At the r²SCAN level, HfV₂ (space group I4₁22) shows an absolute value of the spin moment μS at the V site (SOC included) of 1.06 Bohr magnetons.
At the rMS-RPBEl level, LiCoC2O6 (space group R-3) shows a harmonic mean of the directional hole effective masses of 3.260 m₀.
According to r²SCAN+U, VSb₂O₅ (space group Pnma) has an upper limit of the phonon spectrum of 1034 cm⁻¹, a highest zone-centre LO frequency of 1019 cm⁻¹, a mean vibrational frequency of 353 cm⁻¹, an equivalent Debye temperature for the first phonon frequency moment of 676 K, a maximum phonon gap of 262 cm⁻¹ and a phonon zero-point energy EZP of 65.6 meV/atom.
At the MACE-MPA-0 (machine-learned potential) level, Nb₃Mo₃IrAl (space group R3) shows a lowest ω_opt(Γ) (< 0 if imaginary) of 57.78 cm⁻¹.
At the r²SCAN+rVV10 level, Zn2TeSe (space group R3m) shows an E_form of -0.65 eV/atom.
According to r²SCAN+rVV10 with HSE06 band edges, the cubic ZrN(100)/hexagonal ZnO(101̄0) interface (remark: this method failed a lab check: a barrier's change between two metals on one substrate) has an n-type Schottky barrier height of -0.15 eV and a p-type Schottky barrier height of 2.67 eV.
According to r²SCAN, Mg₆In₂Ga (space group P6̄2m) has a number of 5s electrons per indium atom in filled states of 1.6, a mean energy of the filled indium 5s states measured from the Fermi level of -5.73 eV, a number of 5p electrons per indium atom in filled states of 3.5, a mean energy of the filled indium 5p states measured from the Fermi level of -2.46 eV, a number of 4s electrons per gallium atom in filled states of 1.6 and a mean energy of the filled gallium 4s states measured from the Fermi level of -6.50 eV.
At the LDA level, ordered Sn₀.₁₂₅Ge₀.₁₂₅Si₀.₇₅ (space group Pm) ([100], [001] shear strain component = +2.25%) shows a lowest ω_opt(Γ) (< 0 if imaginary) of 52.11 cm⁻¹.